BaRuO4 in P21/c, (001) surface, ending in half a plane of O over Ba, from the bulk band edges by HSE06 -> CBM depth below vacuum 4.04 eV
CoO8Cl2, bromine-for-chlorine substitution in a sheet, 1 in 6 by r²SCAN+rVV10 -> CBM depth below vacuum 5.83 eV
MgNb3O8 (40-1) surface in Cm, top layer 1.5 O (out of 2 O), then Nb, from the bulk band edges by HSE06 -> CBM depth below vacuum 3.55 eV
Ag2ZnSiO4 (100) surface in I-4, 9.9 Å film by HSE06 -> CBM depth below vacuum 4.81 eV
La4Cu6MnS10 (1-13) surface in P-1, top layer 2 S, then La, from the bulk band edges by HSE06 -> CBM depth below vacuum 2.51 eV
TiSnPtS6 in R3, 2D sheet, 3 layers by HSE06+D3 (remark: doubtful: the cells may differ in a second way, such as a distortion that only some of them made, so their differences needn't come from the stated change) -> CBM depth below vacuum 5.30 eV
CaAl6(SO4)4(OH)12 in R-3m, (0001) surface, ending in O (out of 4 O) over S, 3 O (out of 4 O) and 3 H, from the bulk band edges by HSE06 -> CBM depth below vacuum 2.10 eV
yttrium gallium garnet (Y3Ga5O12), (100)-oriented surface, top layer a half layer of YGa, then 2 O, from the bulk band edges by HSE06 -> CBM depth below vacuum 2.15 eV